Calculated properties

* TiGe2O6 in C2: PET-MAD-S 1.6 (machine-learned potential) unit cell volume 273.5 Å³, number of atoms in the cell 18
* Na3NbSe4 in I-43m: r2SCAN meta-GGA conventional cell volume (Z = 2) 414.9 Å³, volume per atom 25.93 Å³
* Ge4 Th2 Zr3 in Pnma: r2SCAN meta-GGA unit cell volume 792.0 Å³, number of atoms in the cell 36
* B3 C3 Lu1 in R-3c: r2SCAN meta-GGA volume of the conventional unit cell (hexagonal axes) 459.5 Å³, number of atoms in the cell 42